Calculated properties

1. GaAs (gallium monoarsenide), Si–vacancy complex (Si$_{\mathrm{As}}$–V$_{\mathrm{Ga}}$): HSE (remark: Si_As–v_Ga(0) can rearrange into a lower defect; Si_As–v_Ga can rearrange into a lower defect) metastable (0/-1) charge transition level above the VBM 0.66 eV, metastable (0/-1) charge transition level below the CBM 0.69 eV
2. beta-gallia, Al–C complex (Al$_{\mathrm{Ga}}$–C$_{\mathrm{O}}$): HSE (remark: Al_Ga–C_O(+2) has rearranged away from the named sites; the host may rearrange around Al_Ga–C_O(+2)) metastable (+3/+2) charge transition level above the VBM 2.31 eV, metastable (+3/+2) charge transition level below the CBM 1.88 eV, metastable (+2/+1) charge transition level above the VBM 2.68 eV, metastable (+2/+1) charge transition level below the CBM 1.51 eV
3. HfZrO$_4$ (hafnium zirconate) [Pc, no. 7], Y–Y complex (Y$_{\mathrm{Hf}}$–Y$_{\mathrm{Hf}}$), ordered mixed crystal: HSE metastable (0/-1) charge transition level above the VBM 0.83 eV, metastable (0/-1) charge transition level below the CBM 4.75 eV, metastable (-1/-2) charge transition level above the VBM 0.73 eV, metastable (-1/-2) charge transition level below the CBM 4.85 eV
4. m-hafnium dioxide, C incorporated on the O sublattice (C$_{\mathrm{O}}$): HSE metastable (+1/0) charge transition level above the VBM 3.08 eV, metastable (+1/0) charge transition level below the CBM 2.61 eV, metastable (0/-1) charge transition level above the VBM 2.87 eV, metastable (0/-1) charge transition level below the CBM 2.82 eV, metastable (-1/-2) charge transition level above the VBM 2.96 eV, metastable (-1/-2) charge transition level below the CBM 2.73 eV
5. anatase TiO2 [I41/amd], F on O's site next to N on O's site: HSE metastable (+5/+4) charge transition level above the VBM 2.48 eV, metastable (+5/+4) charge transition level below the CBM 1.17 eV, metastable (+4/+3) charge transition level above the VBM 1.77 eV, metastable (+4/+3) charge transition level below the CBM 1.87 eV, metastable (+3/+2) charge transition level above the VBM 2.53 eV, metastable (+3/+2) charge transition level below the CBM 1.12 eV
6. α-Al2O3 [R-3c], Ge on Al's site next to Ge on Al's site: r²SCAN metastable (+2/+1) charge transition level above the VBM 4.55 eV, metastable (+1/0) charge transition level above the VBM 3.98 eV, metastable (0/-1) charge transition level above the VBM 5.63 eV, metastable (-1/-2) charge transition level above the VBM 4.92 eV, metastable (-2/-3) charge transition level above the VBM 7.17 eV
7. m-zirconium oxide, Ge–Y complex (Ge$_{\mathrm{Zr}}$–Y$_{\mathrm{Zr}}$): HSE metastable (-1/-2) charge transition level above the VBM 4.26 eV, metastable (-1/-2) charge transition level below the CBM 0.94 eV, metastable (-2/-3) charge transition level above the VBM 3.67 eV, metastable (-2/-3) charge transition level below the CBM 1.54 eV